{"compound": "CaRu₂GeAs", "space_group": "I4mm", "method": "r²SCAN+SOC", "unit cell volume (Z = 2) [Å³]": 179.8, "volume per atom [Å³]": 17.98}
{"compound": "Ba₂SrAl₃Si₃H₃", "space_group": "R3", "method": "PET-OMAD-S (machine-learned potential)", "unit cell volume (hexagonal axes) [Å³]": 709.9, "number of atoms in the cell": 36}
{"compound": "HfS", "space_group": "P6₃/mmc", "method": "r²SCAN", "unit cell volume [Å³]": 67.82, "number of formula units Z": 2}
{"compound": "CuZnAlO₃", "space_group": "P3m1", "method": "rev-vdW-DF2", "unit cell volume (Z = 1) [Å³]": 59.10}
{"compound": "Zr2RhPt3Si4", "space_group": "P-4m2", "method": "r²SCAN", "unit cell volume [Å³]": 159.1, "number of formula units Z": 1}
{"compound": "Sc₂Au", "space_group": "Pnma", "method": "r²SCAN", "unit cell volume (12 atoms) [Å³]": 255.1}
{"compound": "Sr₂ScNbO₆", "space_group": "Fm3̄m", "method": "r²SCAN", "unit cell volume (Z = 4) [Å³]": 530.0}
{"compound": "Rb₂SnBr₂F₂", "space_group": "Pnma", "method": "r²SCAN+rVV10", "unit cell volume (Z = 4) [Å³]": 810.3, "volume per atom [Å³]": 28.94}